crystal & symmetry & functional & remark & frequency of the highest polar LO mode [cm⁻¹] \\
\hline
Rb$_{4}$CuSi$_{2}$O$_{7}$ & P$\bar{1}$ & r2SCAN and HSE06 & - & 1063 \\
Sr$_{2}$AuRhO$_{6}$ & C2/m & PBEsol+U & - & 690 \\
Mg$_{2}$VF$_{6}$ & P4$_{2}$/mnm & r2SCAN+U and HSE06 & - & 602 \\
Nd$_{3}$GaO$_{6}$ & Cmc2$_{1}$ & r²SCAN & - & 658 \\
kieserite (MgSO$_{4}$·H$_{2}$O) & - & r²SCAN & - & 3393 \\
Ta$_{2}$Ir$_{2}$GaSb & I$\bar{4}$2d & r²SCAN & - & 236 \\
Mg$_{3}$Al$_{2}$N$_{4}$ & C2/c & r²SCAN & - & 869 \\
LaFeF6 & Fm-3m & r2SCAN+U and HSE06 & has imaginary modes & 599 \\
Gd$_{2}$CF$_{2}$ & P$\bar{3}$m1 & r2SCAN and HSE06 & - & 562 \\
nickel selenate & Cmcm & r2SCAN+U and HSE06 & - & 955 \\
aluminum thiophosphate & P222 & r2SCAN and r2SCAN+rVV10 & - & 604 \\
hetaerolite (zinc manganite) & - & r2SCAN+U and HSE06 & - & 727 \\
CuAlGeSe4 & I-4 & r²SCAN & - & 374 \\
SrWN$_{3}$ & P1 & r²SCAN & - & 982 \\
barium nitridoborate & P2$_{1}$2$_{1}$2$_{1}$ & r²SCAN & - & 1749 \\
Fe$_{2}$ScF$_{9}$ & P$\bar{3}$m1 & r2SCAN+U and HSE06 & - & 692 \\
Ba$_{8}$SrSb$_{6}$ & R$\bar{3}$ & r2SCAN and r2SCAN+rVV10 & - & 141 \\
MgGa$_{2}$SnO$_{6}$ & R3 & r²SCAN & - & 711 \\
PdAsO$_{4}$ & Cm & PBEsol+U & - & 732 \\
TlIn$_{5}$S$_{6}$ & P2$_{1}$/m & r2SCAN and r2SCAN+rVV10 & - & 331 \\
Na(CH$_{4}$ON$_{2}$)Cl·H$_{2}$O & C2 & r2SCAN and r2SCAN+rVV10 & - & 3615 \\
HfNbO4 & I4_1md & PBEsol+U & - & 756 \\
Ga$_{4}$Cr$_{2}$O$_{9}$ & P$\bar{3}$c1 & r2SCAN+U and HSE06 & - & 730 \\
SiP$_{2}$S$_{6}$ & R3 & r2SCAN and r2SCAN+rVV10 & - & 582 \\